{"formula": "KPuO3Cl", "sg": "P21/m", "xc": "HSE06 hybrid DFT", "theoretical band gap [eV]": 2.85}
{"formula": "ErGa2 on AlGaAs2(001)", "xc": "r2SCAN meta-GGA", "interface energy [J/m²]": 0.19}
{"formula": "Mg2CdZn2Se5(010) surface", "sg": "Imm2", "case": "terminated by ZnSe over CdSe, from the bulk band edges", "xc": "HSE06 hybrid DFT", "VBM depth below vacuum [eV]": 6.43}
{"formula": "Mg2HgCdS4", "sg": "I-42m", "case": "hole-type charge carriers", "xc": "HSE06 + spin-orbit coupling", "max. power factor/τ (T = 300 K) [×10¹⁰ W/(m K² s)]": 15, "max. power factor/τ (T = 600 K) [×10¹⁰ W/(m K² s)]": 46, "max. power factor/τ (T = 900 K) [×10¹⁰ W/(m K² s)]": 69}
{"formula": "C2H20CdN6O12S2", "sg": "P-1", "xc": "r2SCAN+rVV10", "E_hull [meV/atom]": 40, "cohesive energy [eV per atom]": 3.98, "density [g/cm3]": 2.24}
{"formula": "RhGa5", "sg": "I4/mcm", "xc": "r2SCAN meta-GGA", "ratio of absorption cross-section to particle volume for a small sphere suspended in water at wavelengths of 400 to 700 nm [μm²/μm³]": 8.9, "ratio of absorption cross-section to particle volume for a small sphere suspended in water at wavelengths of 700 to 1350 nm [μm²/μm³]": 4.3}
{"formula": "orthorhombic bismuth metasilicate", "sg": "Cmc21", "xc": "r2SCAN meta-GGA", "remark": "signs depend on the cell's orientation", "piezoelectric coefficient d15 [pC/N]": -5.7, "piezoelectric coefficient d24 [pC/N]": 43.9, "piezoelectric coefficient d31 [pC/N]": 9.1, "piezoelectric coefficient d32 [pC/N]": 12.2, "piezoelectric coefficient d33 [pC/N]": 19.2}
{"formula": "Ba2AgAl2", "sg": "C2/c", "xc": "r2SCAN meta-GGA", "N(E_F) [per eV per atom]": 0.54}